First-principles data

Calculations on Mg2FeO4 (space group Fd-3m, no. 227) with r2SCAN+U yield a CIELAB lightness L* of 21, an a* of 48, a b* of -12 and a CIELAB chroma C* of 49. With DFT-r2SCAN, we obtain for Zr3Pd2Al7 (space group R-3m, no. 166) a CIELAB lightness L* of 77, an a* of 1, a b* of 1 and a CIELAB chroma C* of 1. With DFT-r2SCAN, we obtain for Hf2GeN (space group P63/mmc, no. 194) a CIELAB lightness L* of 78, an a* of 1, a b* of 0.00 and a CIELAB chroma C* of 1. Calculations on Ba4Bi3InO12 (space group Im-3m) with DFT-r2SCAN yield a CIELAB lightness L* of 39, an a* of -8, a b* of -10 and a CIELAB chroma C* of 13.